Task: estimate the DFT-r2SCAN result for Ag6IrF12 in R-3.
Answer: density of electronic states at εF 0.39 per eV per atom

Task: estimate the DFT-r2SCAN result for Y4Ni6Al23 in C2/m.
Answer: density of electronic states at εF 0.25 per eV per atom

Q: What does DFT-r2SCAN give for Sc2Ir5GeSi2 in P4/mbm?
A: The density of electronic states at εF is 0.29 per eV per atom.

Q: What does DFT-r2SCAN give for Ca4Ag2N in I41/amd?
A: The density of electronic states at εF is 0.59 per eV per atom.

Task: estimate the DFT-r2SCAN result for YRhPdGe2 in P4/nmm.
Answer: density of electronic states at εF 0.36 per eV per atom

Task: estimate the DFT-r2SCAN result for Ba2Ag2Al in C2/c.
Answer: density of electronic states at εF 0.59 per eV per atom

Task: estimate the DFT-r2SCAN result for SrMgZn11 in C2/m.
Answer: density of electronic states at εF 0.26 per eV per atom

Q: What does DFT-r2SCAN give for CaPd2In in P63/mmc?
A: The density of electronic states at εF is 0.41 per eV per atom.

Q: What does DFT-r2SCAN give for ScIn2Sn in P4/mmm?
A: The density of electronic states at εF is 0.45 per eV per atom.

Task: estimate the DFT-r2SCAN result for Y2RhCuAl4 in Amm2.
Answer: density of electronic states at εF 0.40 per eV per atom

Task: estimate the DFT-r2SCAN result for Mn2Ga5 in P4/mbm.
Answer: density of electronic states at εF 0.35 per eV per atom

Q: What does DFT-r2SCAN give for Sr3RhTiO7 in I4mm?
A: The density of electronic states at εF is 0.18 per eV per atom.

Task: estimate the r2SCAN+rVV10 result for Ag6ReBr12 in R-3.
Answer: density of electronic states at εF 0.37 per eV per atom

Task: estimate the DFT-r2SCAN result for CaCu2Au4 in I4/mmm.
Answer: density of electronic states at εF 0.35 per eV per atom

Q: What does r2SCAN+rVV10 give for FrPd2Sb in Pmmn?
A: The density of electronic states at εF is 0.42 per eV per atom.

Q: What does DFT-r2SCAN give for Y2Ir4AlSi3 in P-4m2?
A: The density of electronic states at εF is 0.58 per eV per atom.

Task: estimate the DFT-r2SCAN result for Sr4Ag3Ga in Pmm2.
Answer: density of electronic states at εF 0.67 per eV per atom

Task: estimate the DFT-r2SCAN result for CsRh2O4 in Pmmn.
Answer: density of electronic states at εF 0.55 per eV per atom

Task: estimate the DFT-r2SCAN result for MgIn6Bi in C2/m.
Answer: density of electronic states at εF 0.38 per eV per atom

Task: estimate the DFT-r2SCAN result for NbRh2Au in P4/mmm.
Answer: density of electronic states at εF 0.28 per eV per atom

Q: What does DFT-r2SCAN give for La3Ni2B2N3 in I4/mmm?
A: The density of electronic states at εF is 0.35 per eV per atom.

Q: What does DFT-r2SCAN give for MgAu6Ga in P4/mmm?
A: The density of electronic states at εF is 0.36 per eV per atom.

Q: What does DFT-r2SCAN give for Pd3CuAu4 in C2/m?
A: The density of electronic states at εF is 0.31 per eV per atom.

Q: What does DFT-r2SCAN give for YNiCuSn2 in I-4m2?
A: The density of electronic states at εF is 0.39 per eV per atom.

Task: estimate the DFT-r2SCAN result for BaInSn in P63/mmc.
Answer: density of electronic states at εF 0.21 per eV per atom

Task: estimate the DFT-r2SCAN result for CaIn3 in P63/mmc.
Answer: density of electronic states at εF 0.38 per eV per atom

Task: estimate the DFT-r2SCAN result for Ba2PtZn3 in Fmmm.
Answer: density of electronic states at εF 0.57 per eV per atom

Q: What does DFT-r2SCAN give for La2BC2 in C2/m?
A: The density of electronic states at εF is 0.27 per eV per atom.

Q: What does DFT-r2SCAN give for Sc4CuAu3 in R-3m?
A: The density of electronic states at εF is 0.59 per eV per atom.

Task: estimate the DFT-r2SCAN result for Hf2CuGe2 in C2/m.
Answer: density of electronic states at εF 0.37 per eV per atom

Task: estimate the DFT-r2SCAN result for ScCu2Au in I4/mmm.
Answer: density of electronic states at εF 0.36 per eV per atom

Q: What does DFT-r2SCAN give for YMgPdZn in F-43m?
A: The density of electronic states at εF is 0.56 per eV per atom.